Computed values

crystal & symmetry & theory & result \\
\hline
germanium oxide & C2/m, No. 12 & DFT-PBEsol & conventional cell volume 1546 Å³; number of formula units Z 24 \\
K2PbI4 & C2/m & PET-OMat-S (machine-learned potential) & conventional cell volume 647.8 Å³; number of formula units Z 2 \\
kesterite copper cadmium germanium sulfide & - & DFT (r2SCAN) & conventional cell volume 317.6 Å³; number of formula units Z 2; volume per atom 19.85 Å³ \\
hafnium germanate & Cmmm, No. 65 & DFT-PBE & conventional cell volume (Z = 2) 136.3 Å³ \\
Pd$_5$Ag$_3$ & Amm2, No. 38 & DFT-PBEsol & conventional cell volume 244.0 Å³; number of formula units Z 2; volume per atom 15.25 Å³ \\
gold monosulfide & P6$_3$mc, No. 186 & DFT-PBEsol & conventional cell volume 85.11 Å³; number of formula units Z 2 \\
BaMg$_2$Ag & R3m, No. 160 & DFT (r2SCAN) & conventional cell volume (hexagonal axes, 12 atoms) 378.6 Å³ \\
Mo$_8$O$_{15}$N & P1, No. 1 & DFT (r2SCAN) & conventional cell volume (24 atoms) 263.5 Å³ \\
Ca$_4$Zr$_3$TiO$_{12}$ & P$\bar{1}$, No. 2 & hybrid DFT (HSE06) & conventional cell volume 248.2 Å³; number of atoms in the cell 20; volume per atom 12.41 Å³ \\
Y$_3$N$_2$ & C2/m, No. 12 & r2SCAN+rVV10 & conventional cell volume (20 atoms) 362.4 Å³ \\
PbSiC$_2$ & P3m1, No. 156 & DFT-PBEsol & conventional cell volume 112.1 Å³; number of atoms in the cell 8; volume per atom 14.01 Å³ \\
WPt2 & I4/mmm & DFT-PBEsol & conventional cell volume 91.72 Å³; number of formula units Z 2; volume per atom 15.29 Å³ \\
InGeSiP & Pmn2$_1$, No. 31 & r2SCAN+rVV10 & conventional cell volume 184.6 Å³; number of atoms in the cell 8; volume per atom 23.07 Å³ \\
Y$_2$Sc$_2$Pb$_2$C & I4/mmm, No. 139 & DFT (r2SCAN) & conventional cell volume 328.7 Å³; number of atoms in the cell 14; volume per atom 23.48 Å³ \\
2H-gallium(III) arsenide & - & MACE-MPA-0+D3(BJ) (machine-learned potential) & conventional cell volume (Z = 2) 91.77 Å³ \\
CsTlY$_2$Te$_4$ & P6$_3$/mmc, No. 194 & r2SCAN+rVV10 & conventional cell volume (16 atoms) 582.1 Å³; volume per atom 36.38 Å³ \\
CaC6 & R-3m & DFT (LDA) & conventional cell volume (hexagonal axes) 210.0 Å³; number of formula units Z 3 \\
ScNi3Al4 & Im-3m & DFT-PBEsol & conventional cell volume 217.3 Å³; number of formula units Z 2 \\
CsSmSe$_2$ & R$\bar{3}$m, No. 166 & r2SCAN+rVV10 & conventional cell volume (hexagonal axes) 398.4 Å³; number of formula units Z 3 \\
ZrAlC2 & P4/mmm & DFT-PBEsol & conventional cell volume 45.97 Å³; number of formula units Z 1 \\
CuGaSeTe & I2$_1$2$_1$2$_1$, No. 24 & hybrid DFT (HSE06) & conventional cell volume 397.8 Å³; number of atoms in the cell 16; volume per atom 24.86 Å³ \\
Sb$_2$GaP$_3$ & P$\bar{6}$m2, No. 187 & DFT-PBE & conventional cell volume (Z = 1) 154.3 Å³ \\
KCu$_4$Ge$_2$ & R$\bar{3}$m, No. 166 & r2SCAN+rVV10 & conventional cell volume (hexagonal axes, Z = 3) 371.9 Å³ \\
TiMoAlC & P-3m1 & revPBE & conventional cell volume 110.1 Å³; number of formula units Z 2 \\
A15 niobium-germanium & Pm$\bar{3}$n, No. 223 & DFT-PBE & conventional cell volume 137.5 Å³; number of atoms in the cell 8; volume per atom 17.18 Å³ \\
BaNi$_2$TiO$_6$ & Cm, No. 8 & r2SCAN+U & conventional cell volume 1853 Å³; number of formula units Z 16; volume per atom 11.58 Å³ \\
magnesium thioaluminate & Fd$\bar{3}$m, No. 227 & DFT-PBEsol & conventional cell volume (56 atoms) 1047 Å³ \\
InPbI$_3$ & Cmcm, No. 63 & LAK & conventional cell volume 898.2 Å³; number of atoms in the cell 20 \\
NiAs-type magnesium selenide & P6$_3$/mmc, No. 194 & optB88-vdW & conventional cell volume 85.69 Å³; number of atoms in the cell 4 \\
WMoIrCo & Pmmm, No. 47 & DFT-PBEsol & conventional cell volume 54.72 Å³; number of atoms in the cell 4; volume per atom 13.68 Å³ \\
Ni$_3$Sn & I4/mmm, No. 139 & DFT (r2SCAN) & conventional cell volume 100.5 Å³; number of atoms in the cell 8 \\
YMnZn & P63/mmc & DFT (r2SCAN) & conventional cell volume (Z = 2) 125.4 Å³ \\